| Formula | Symmetry | Functional | Result |
|---|---|---|---|
| chalcopyrite LiGaTe2(102) | - | r²SCAN | specific surface energy 0.35 J m⁻² |
| Sr4Bi2O | I4/mmm | r2SCAN+rVV10 | formation energy -1.74 eV per atom |
| CaMn2O4 | Pbcm | HSE | calculated Eg 3.90 eV |
| Ca3AlO | Pm-3m | r²SCAN | ωp 3.60 eV; square root of the mean-square Fermi velocity 4.58 ×10⁵ m/s; figure of merit ρ0λ 19.4 ×10⁻¹⁶ Ω m²; transport spin polarisation -31 % |